We ran r2SCAN on V4Fe2Pt3 (I4/mmm, #139) (remark: the magnetic order is undecided) and found that its magnetic moment is 4.42 μB per formula unit.
When MgV2O2(PO4)2 (P1, #1) is calculated with r2SCAN+U, the total magnetic moment is 2.00 μB/formula unit.
We ran HSE06 on K2V2Br5Cl (Amm2) (remark: not the ground state) and found that its total spin moment per formula unit is 6.0 μB.
We ran r2SCAN on LiBC2 (C2/m, #12) and found that its total magnetic moment is 0.00 μB per formula unit.
We ran r2SCAN+rVV10 on HfZrI4 (P2_1/m, #11) and found that its total spin moment is 0.00 μB per formula unit.
We ran LDA on TiCo2Ni (P4/mmm) and found that its total spin moment is 1.06 μB per formula unit.
We ran rMS-RPBEl on Co3Ni7 (Amm2) and found that its magnetic moment is 10.13 μB per formula unit.
We ran r2SCAN on Fe3ScO6 (R3) and found that its total magnetic moment per formula unit is 5.0 μB.
We ran PBE on KLaCu4 (P6/mmm) and found that its magnetic moment is 0.00 μB/formula unit.
We ran r2SCAN on GdCuSb2 (P4/nmm, #129) and found that its magnetic moment per formula unit is 0.00 μB.
When TaCo2Ni (P4/mmm, #123) is calculated with r2SCAN+SOC, the magnetic moment per formula unit is 0.89 μB.
We ran r2SCAN on Na3Sc3IrO8 (R-3m, #166) and found that its total magnetic moment is 1.00 μB/formula unit.